Calculated properties

compound, space group, theory, result
Sr4SbPBr2, I-4m2, DFT-r2SCAN, volume of the conventional unit cell (16 atoms) 548.0 Å³; volume per atom 34.25 Å³
MoVP₂, P6₃/mmc, DFT-r2SCAN, volume of the conventional unit cell 110.6 Å³; number of atoms in the cell 8; volume per atom 13.83 Å³
Ru₃Nb₂Ti, P3̄m1, SevenNet-l3i5 (machine-learned potential), volume of the conventional unit cell (6 atoms) 94.19 Å³
IrNiPb4, P4/mmm, DFT-HSE06, volume of the conventional unit cell (6 atoms) 141.3 Å³; volume per atom 23.54 Å³
silver(I) tricyanomethanide, Ima2, r2SCAN+rVV10, volume of the conventional unit cell (Z = 4) 474.9 Å³
Sc₂AcNa₃Te₆, C2/m, r2SCAN+rVV10, volume of the conventional unit cell 747.4 Å³; number of atoms in the cell 24
Hg₂BrF₃, C2/m, r2SCAN+rVV10, volume of the conventional unit cell (Z = 4) 425.8 Å³; volume per atom 17.74 Å³
CdMg₂Ge₃O₆, Cm, DFT-PBEsol, volume of the conventional unit cell (24 atoms) 335.1 Å³
MoNb, Pm3̄m, PET-OMat-S (machine-learned potential), volume of the conventional unit cell (Z = 1) 33.85 Å³
Hf₂LuCaN₄, P2/m, DFT-r2SCAN, volume of the conventional unit cell (Z = 1) 100.4 Å³
BaGdMoO4, Cmcm, r2SCAN+U, volume of the conventional unit cell (28 atoms) 415.5 Å³
AlCu, Cmme, r2SCAN+SOC, volume of the conventional unit cell 210.5 Å³; number of formula units Z 8